r²SCAN gives Li2 O4 Rb1 V1 (I4̄2m) a static dielectric constant of 10.9.